Calculated properties

Compound	Symmetry	Theory	CIE 1976 lightness	a* value	CIELAB b*	C*
WPd12In3	P4/mmm	DFT (r2SCAN)	83	3	1	3
As2Cu8P	Immm	DFT (r2SCAN)	78	0.00	9	9
ZrCo4Al intermetallic	F-43m	DFT (r2SCAN)	79	1	3	3
SrPtGe2Si	I4mm	DFT (r2SCAN)	74	5	2	6
Y2Cu3GaAl4	P-4m2	DFT (r2SCAN)	76	-4	-1	4
Ti3TaIr2 intermetallic	P4/mmm	DFT (r2SCAN)	76	4	-2	4
AgAu4Sn	C2/m	DFT (r2SCAN)	89	-2	7	7
Mg5InGa intermetallic	C2/c	DFT (r2SCAN)	93	0.00	-1	1
ordered Hf0.5Zr0.5Nb2	F-43m	DFT (r2SCAN)	83	0.00	-3	3
YCu5Zn7 intermetallic	Imm2	DFT (r2SCAN)	87	-2	13	13
MgTiPdAu intermetallic	F-43m	DFT (r2SCAN)	73	9	-3	9
HoPtSi (holmium platinum silicide)	Pnma	DFT (r2SCAN)	72	-1	5	6
Ni4Cu intermetallic	I4/m	DFT (r2SCAN)	86	0.00	3	3
ZrAs2 (zirconium arsenide)	Pnma	DFT (r2SCAN)	76	0.00	-1	1
Pt2PdGe (platinum palladium germanide)	Fmmm	DFT (r2SCAN)	82	2	2	3
BaGePt3Sb	Cmcm	DFT (r2SCAN)	74	4	0.00	4
CaGa2Al	Cmcm	DFT (r2SCAN)	82	-1	-5	6
Ge2PdSiSr	I4mm	DFT (r2SCAN)	74	5	0.00	5
Ca2Cu4AlSi3 (calcium copper aluminum silicide)	P-4m2	DFT (r2SCAN)	74	1	8	8
Pd6Ag5Sb	Immm	DFT (r2SCAN)	82	0.00	7	7
La2NiSn3	Pmm2	DFT (r2SCAN)	73	3	0.00	3
Ba4MgSn3O12 (barium magnesium tin oxide)	Im-3m	DFT (r2SCAN)	27	-2	-10	10
MgPtSn2 intermetallic	Cmcm	DFT (r2SCAN)	82	1	-1	2
Zr2PbC	P63/mmc	DFT (r2SCAN)	77	-3	3	4